First-principles data

compound & space group & case & functional & result \\
\hline
CePtIn & P-62m & - & r2SCAN & plasma frequency 2.65 eV; rms Fermi velocity 2.13 ×10⁵ m/s; resistivity times mean free path 20.3 ×10⁻¹⁶ Ω m²; lowest plasma frequency 2.33 eV; highest plasma frequency 3.21 eV; resistivity times mean free path along best axis 12.7 ×10⁻¹⁶ Ω m² \\
rhombohedral platinum tin silicide PtSnSi & #166 & - & PBEsol + spin-orbit coupling & superconducting temperature at other mu star (0.10) 2.8 K; superconducting temperature at other mu star (0.16) 1.4 K \\
Sr3Zn3Ge2 & Cmcm & - & r2SCAN & mean Bader basin volume (Sr) 21.2 Å³; mean Bader basin volume (Zn) 26.8 Å³; mean Bader basin volume (Ge) 33.0 Å³ \\
triclinic strontium tungsten nitride Sr2WN3 & #2 & at 300 K & r2SCAN & median free path (heat carriers) 26 nm; median speed (heat carriers) 2.4 km/s; median lifetime (heat carriers) 9.4 ps \\